Calculated properties

According to DFT (r2SCAN), intermetallic ZnGa4 [P4/mmm, tetragonal] has a D(E_F) of 0.39 per eV per atom. At the DFT (r2SCAN) level, the copper titanium selenide Cu2TiSe3 [C2/m, monoclinic] shows a formation enthalpy of -0.76 eV atom⁻¹. According to DFT (r2SCAN), MgHgSi2As4 [I-4] has a low-frequency dielectric constant of 14.9. At the DFT (r2SCAN) level, the lithium sulfide Li2S [Pnma, orthorhombic] shows a calculated smallest direct band-gap energy E_g,dir of 4.77 eV. At the r²SCAN with spin–orbit coupling level, holes in zirconium nickel hydride ZrNiH3 [Cmcm, orthorhombic] (remark: The undoped crystal's own electrons and holes change the coefficient by 10 μV/K or more up to 10²¹ per cm³ at 300 K, up to 10²¹ at 600 K and up to 10²¹ at 900 K, and the second set's often at heavier doping and lower temperature too. Those values hang on the overlap, and on giving electrons and holes the same relaxation time. r2SCAN can close a real gap) shows a peak relaxation-time-normalized power factor at 300 K of 0.030 ×10¹⁰ W/(m K² s), a peak relaxation-time-normalized power factor at 600 K of 0.24 ×10¹⁰ W/(m K² s) and a peak relaxation-time-normalized power factor at 900 K of 0.68 ×10¹⁰ W/(m K² s). At the DFT (r2SCAN) level, the niobium gold carbide Nb4AuC3 [P6_3/mmc, hexagonal] shows an ε_2 at 3 eV excluding the intraband (Drude) term of 14 and an ε_2 at 5 eV excluding the intraband (Drude) term of 9.3. At the r²SCAN+rVV10 level, BiSiSe3 [R-3, rhombohedral] shows a G of 14.5 GPa, a Young's modulus of 37.1 GPa, a Poisson's ratio of 0.28, a crystallographic density D_x of 5.75 g cm⁻³, a bulk modulus of 23.1 GPa and a universal anisotropy of 2.7. According to DFT (r2SCAN), intermetallic La2YAu [Imm2, orthorhombic] has a D(E_F) of 1.12 per eV per atom. According to r²SCAN+rVV10 with HSE06 band edges, cubic BaS (100) on rhombohedral RbNdSe2 (10-14) (remark: 4f levels left out) has a valence band offset E_v(BaS) − E_v(RbNdSe2) of -0.800 eV and a conduction band offset E_c(BaS) − E_c(RbNdSe2) of -0.243 eV. At the r²SCAN+rVV10 level, the spinel ZnRh2O4 (111)/hexagonal WSe2 (0001) interface shows a work per unit area to separate the interface into two free surfaces of 1.05 J m-2, a minimum interfacial distance of 2.38 angstrom and an interface dipole potential step ΔV of -0.517 eV. According to DFT (PBEsol), the strontium calcium oxide SrCaO2 [I4_1/amd, tetragonal] (uniaxial strain ε = -1.5% along [110]) has a lowest optical-branch frequency at the BZ center (negative for an imaginary mode) of 137.9 cm^-1, a mean clamped-ion dielectric constant of 3.874 and a directionally averaged long-wavelength refractive index of 1.968. According to DFT (r2SCAN), the gadolinium yttrium oxide GdY7O12 [I2_12_12_1, orthorhombic] (calculated at 600 K) has a lattice contribution to the thermal conductivity of 5.2 W/(m K), an isotopically pure κ_ph of 5.3 W/(m K), a lattice thermal conductivity at a crystallite size of 100 nm of 3.4 W/(m K), a phonon thermal diffusivity of 2.0 mm²/s, an isochoric heat capacity per unit volume of 2.60 MJ/(m³ K) and a mode-heat-capacity-weighted average anharmonic linewidth as a percentage of frequency of 3.0.